Calculated properties

[r2SCAN+U] triclinic Fe9Ga2O12 (space group P-1): net moment = 0.00 μB/atom
[r2SCAN] Y4CoIn (space group C2/c): volume = 27.4 Å³/atom
[r2SCAN+rVV10] monoclinic Na2NpSe4Y (space group P2/m), 237Np Mössbauer spectrum: isomer shift against NpAl2 (Np) = 23 mm/s
[r2SCAN] O3-CrKS2, temp. 600 K: lattice thermal conductivity = 4.5 W/(m K), isotopically pure lattice thermal conductivity = 4.5 W/(m K), lattice thermal conductivity in 100 nm grains = 3.8 W/(m K), lattice thermal diffusivity = 2.3 mm²/s, isochoric heat capacity = 1.98 MJ/(m³ K), heat capacity weighted anharmonic linewidth percent of frequency = 2.5
[r2SCAN with HSE06 band edges] marcasite-type FeSe2 (space group Pnnm), substitutional sulfur impurity at the selenium site (S_Se), growth conditions giving the lowest defect formation energy: formation energy with Fermi level in mid gap = 0.18 eV
[r2SCAN with HSE06 band edges] cotunnite-type BaF2, substitutional yttrium impurity at the barium site (Y_Ba): zero phonon line (hole capture at charge 0) = 8.23 eV, relaxation energy (hole capture at charge 0) = 2.50 eV, emission peak if radiative (hole capture at charge 0) = 5.73 eV, emission width at 300 K (hole capture at charge 0) = 0.88 eV
[r2SCAN+U] CsMoO(P2O7) (space group P21/c): field gradient Vzz (Cs) = 6.01 ×10²¹ V/m², field gradient's asymmetry (Cs) = 0.49, quadrupole coupling size (Cs) = 0.499 MHz, highest NQR line (Cs) = 0.104 MHz, field gradient Vzz (Mo) = 5.29 ×10²¹ V/m², field gradient's asymmetry (Mo) = 0.54
[r2SCAN+rVV10 with HSE06 band edges] CsHgF3 (110) [Pm-3m] on top of InSb (110) [F-43m]: valence offset (film less substrate) = -1.76 eV, conduction offset (film less substrate) = 0.486 eV
[r2SCAN] BaRhAl4Si2 (space group P4/mmm): bulk modulus = 91 GPa
[r2SCAN] monoclinic Ge6Se5Te (space group C2/m): shortest distance from Se to its first shell of neighbours = 2.560 Å, longest distance from Se to its first shell of neighbours = 3.255 Å
[r2SCAN shifted to the HSE06 gap + spin-orbit coupling] orthorhombic ClI2InPb (space group Cmcm): refractive index at long wavelengths = 2.55, electronic permittivity = 6.53, refractive index at 589 nm = 2.98, birefringence at long wavelengths = 0.277, birefringence at 589 nm = 0.534, onset of direct absorption at 1 per μm = 2.12 eV
[rev-vdW-DF2] trigonal InSiTe3 (space group P-31m), sheet, 1-layer slab: cleavage energy = 0.29 J/m2
[r2SCAN] hexagonal Al3CePd2 (space group P6/mmm): reflectance (450 nm) = 38 %, reflectance (550 nm) = 43 %, reflectance (633 nm) = 58 %, reflectance (650 nm) = 59 %
[G0W0 with spin-orbit coupling] orthorhombic O2Sb2Sr5 (space group Ima2): theoretical band gap = 2.37 eV
[r2SCAN] monoclinic AsSbSc4Se2 (space group P2/m) (remark: metallic, and in good metals electrons carry most of the heat): bulk over shear modulus = 1.56, longitudinal sound speed = 5.43 km/s, transverse sound speed = 3.19 km/s, mean sound speed = 3.54 km/s, Debye temperature = 378 K, minimum lattice thermal conductivity = 0.84 W/(m K)
[r2SCAN] orthorhombic O3RhSr (space group Cmcm): unscreened plasma energy of free electrons = 1.62 eV, least unscreened plasma energy over polarisations = 0.47 eV, sunlight absorbed by an opaque piece = 74 %, daylight through a 10 nm film = 57 %, width of hyperbolic range = 0.46 eV, mean interband ε2 from 800 to 2500 nm = 2.2
[r2SCAN] Fe4Pt (space group I4/m), dilute Rh solute (remark: it replaces Pt): heat of solution at saturation = -0.04 eV, change of volume = -1.1 Å³ per solute atom, solute moment = 1.0 μB
[r2SCAN+rVV10] tetragonal HgLiO4P (space group P-421m), temp. 300 K: median speed (heat carriers along the best direction) = 2.1 km/s, median lifetime (heat carriers along the best direction) = 7.6 ps
[r2SCAN] non-crystalline SnO2, substitutional arsenic impurity at the tin site (As_Sn), ⟨E_f⟩ over sites, E_F = 0 relative to VBM, elemental references b-As (black) and gray Sn (remark: the same calculation in HSE06 failed its lab check; a learned potential made the glass): formation energy (charge +1) = 0.22 eV, formation energy (charge 0) = 2.40 eV, formation energy (charge -1) = 3.78 eV
[r2SCAN] NbNi31 (space group I4/mmm): volume = 10.7 Å³/atom
[PBEsol] tetragonal AsBaSc (space group P4/nmm): volume = 31.8 Å³/atom
[r2SCAN+rVV10] CrTeI (space group Pmmn): states at the Fermi level per eV per atom of its element (Cr 3d) = 0.25, states at the Fermi level per eV per atom of its element (Te 5s) = 0.029, states at the Fermi level per eV per atom of its element (Te 5p) = 0.11, states at the Fermi level per eV per atom of its element (I 5p) = 0.058
[r2SCAN] tetragonal InLa2Rh2 (space group P4/mbm): shear modulus = 26 GPa, Young's modulus = 70 GPa
[vdW-DF-cx] YGe3O6H3 (space group R3m), on the lattice of ScGe3O6H3: hole mass (harmonic mean over directions) = 3.024 m_e
[r2SCAN] tetragonal As3CsZn4 (space group P4/mmm): mean phonon frequency (Cs) = 54 cm-1, mean phonon frequency (Zn) = 121 cm-1, mean phonon frequency (As) = 143 cm-1
[r2SCAN+rVV10] monoclinic AcCeSe4Tl2 (space group P2/m): electron mass (along b) = 6.6 m_e, electron mass (at 2° from a) = 9.8 m_e, electron mass (at 2° from the normal to the ab plane) = 29 m_e
[r2SCAN+rVV10 with HSE06 band edges] vertical phosphorene/SnSe heterostructure of monolayers (remark: this method failed a lab check: barrier for holes): hole barrier from the lower sheet into the upper = 0.618 eV
[r2SCAN+rVV10] orthorhombic InMgSb (space group Pnma): rms displacement at 298 K (Mg, a) = 0.141 Å, rms displacement at 298 K (Mg, b) = 0.135 Å, rms displacement at 298 K (Mg, c) = 0.152 Å, rms displacement at 298 K (In, a) = 0.162 Å, rms displacement at 298 K (In, b) = 0.188 Å, rms displacement at 298 K (In, c) = 0.167 Å
[r2SCAN] orthorhombic Cd2HgS3 (space group Cmc21): volume = 25.6 Å³/atom
[r2SCAN+U+rVV10 shifted to the HSE06 gap] triclinic Cl8Fe2SnTl (space group P1): theoretical onset above band gap = 0.79 eV, onset of direct absorption at 10 per μm = 3.82 eV, direct absorption at 589 nm = 0.00 per μm, efficiency of an ideal solar cell 0.5 μm thick by direct absorption = 5.3 %
[LDA] rhombohedral KPSn (space group R3m): hole mass (harmonic mean over directions) = 0.337 m_e
[r2SCAN] rhombohedral N5NbTi4 (space group R-3m): energy of formation = -1.83 eV/atom